Computed values

According to hybrid DFT (HSE06), Cd5 Mg1 Se6 (C222) has a unit cell volume of 685.0 Å³ and a number of atoms in the cell of 24.
At the DFT (r2SCAN) level, Mg2 O12 Si5 (P2/c) shows a cell volume V of 430.2 Å³, a number of atoms in the cell of 38 and a volume per atom of 11.32 Å³.
According to DFT (PBEsol), Ga2 Nb1 Ta2 (P4/mbm) has a unit cell volume (10 atoms) of 162.7 Å³.
At the r²SCAN+rVV10 level, La1 Te2 Y1 (R-3m) shows a unit cell volume (hexagonal axes, Z = 3) of 374.6 Å³.
At the PET-MAD-S 1.6 (machine-learned potential) level, Al2 Rh1 Ru1 (Fm-3m) shows a cell volume V (Z = 4) of 212.3 Å³.
According to HSE06+D3, Sn1 Te4 Zr1 (Cmc2_1) has a unit-cell volume (24 atoms) of 697.9 Å³.
According to DFT (r2SCAN), Ge4 Nb3 Y2 (P2_1/c) has a conventional cell volume of 339.5 Å³, a number of atoms in the cell of 18 and a volume per atom of 18.86 Å³.
At the DFT (PBEsol) level, S1 Sc1 Te3 Tl2 Y1 (Pm) shows a unit cell volume of 237.7 Å³ and a number of formula units Z of 1.
According to HSEsol, Br4 Ca1 Cs2 (I4/mmm) has a unit cell volume (Z = 2) of 562.2 Å³.
At the DFT (r2SCAN) level, UMg3Ir4 (P4/mmm) shows a unit cell volume (8 atoms) of 128.5 Å³.
At the PET-OMat-S (machine-learned potential) level, La4 Se3 (R-3m) shows a unit cell volume (hexagonal axes, 21 atoms) of 654.4 Å³.
According to DFT (PBE), Fe4 Hf3 Si4 (Immm) has a unit cell volume (Z = 2) of 311.7 Å³.
At the PET-OMAD-S (machine-learned potential) level, ordered K2Se0.75S0.25 (Pm-3m) shows a conventional cell volume (12 atoms) of 428.6 Å³.
According to r²SCAN+rVV10, Cd1 Mg1 S3 Se1 Zn2 (Cm) has a conventional cell volume of 355.8 Å³ and a number of formula units Z of 2.
At the DFT (PBEsol) level, Hf1 N3 Nb1 Ta1 (I4mm) shows a conventional cell volume of 129.6 Å³ and a number of formula units Z of 2.
At the DFT (r2SCAN) level, TlPbP2Se6 (Pc) shows a unit cell volume of 535.4 Å³, a number of atoms in the cell of 20 and a volume per atom of 26.77 Å³.
According to DFT (r2SCAN), Sr(BF4)2 (C2/m) has a volume of the unit cell of 251.7 Å³ and a number of atoms in the cell of 22.
At the r²SCAN+rVV10 level, Al3 Cu3 Nb2 Ni3 Ti1 (Imm2) shows a conventional cell volume (Z = 2) of 316.9 Å³.
At the DFT (r2SCAN) level, In2 O5 V1 (Pnma) shows a volume of the unit cell (32 atoms) of 374.1 Å³.
At the hybrid DFT (HSE06) level, As2 Au1 Co1 Pd2 (P-4m2) (remark: doubtful) shows a conventional cell volume of 97.79 Å³ and a number of atoms in the cell of 6.
According to DFT (r2SCAN), NaTl9Te6 (I4/m) has a conventional cell volume (32 atoms) of 1039 Å³ and a volume per atom of 32.46 Å³.
At the DFT (r2SCAN) level, Ge7 Sn1 (Cm) shows a volume of the conventional unit cell of 388.7 Å³ and a number of formula units Z of 2.
According to DFT (r2SCAN), Hf1 N1 Ni2 (I4/mmm) has a unit cell volume of 94.80 Å³, a number of atoms in the cell of 8 and a volume per atom of 11.85 Å³.
According to r²SCAN+rVV10, Ca1 In4 S8 Sn1 (R3m) has a unit-cell volume (hexagonal axes, 42 atoms) of 1037 Å³.
According to DFT (r2SCAN), Al1 Nb1 O3 (C2/m) has a unit cell volume of 221.6 Å³, a number of formula units Z of 4 and a volume per atom of 11.08 Å³.
According to r²SCAN+rVV10, SiS2F12 (R-3) has a cell volume (hexagonal axes) of 582.3 Å³ and a number of atoms in the cell of 45.
According to DFT (r2SCAN), LaHf3 (P-6m2) has a unit cell volume (4 atoms) of 99.68 Å³.
At the r²SCAN+rVV10 level, Ga4 Te3 (Pnnm) shows a unit cell volume (28 atoms) of 739.2 Å³ and a volume per atom of 26.40 Å³.
According to DFT (PBE), MgGeN2 (P-6m2) has a unit-cell volume (Z = 1) of 45.36 Å³ and a volume per atom of 11.34 Å³.
According to MACE-MPA-0 (machine-learned potential), Ag4 In1 Te8 Y3 (C2/m) (remark: doubtful) has a unit cell volume of 1224 Å³ and a number of formula units Z of 2.
According to r²SCAN+rVV10, Heusler MgNi2Sb has a unit cell volume (16 atoms) of 225.8 Å³ and a volume per atom of 14.11 Å³.
At the r²SCAN+rVV10 level, In1 Se1 (Pnnm) shows a volume of the conventional unit cell (Z = 4) of 212.1 Å³ and a volume per atom of 26.51 Å³.